DFT results

At the r2SCAN+U level, columbite-type NiV2O6 (600 K) shows a lattice thermal conductivity of 3.4 W/(m K), an isotopically pure lattice thermal conductivity of 3.4 W/(m K), a lattice thermal conductivity in 100 nm grains of 3.0 W/(m K), a lattice thermal diffusivity of 0.88 mm²/s, an isochoric heat capacity of 3.83 MJ/(m³ K) and a heat capacity weighted anharmonic linewidth percent of frequency of 4.6.
According to DFT (r2SCAN), Zn2In2Bi (P4/mbm) has a mean Bader charge (Zn) of -0.09 e, a mean Bader charge (In) of 0.20 e and a mean Bader charge (Bi) of -0.23 e.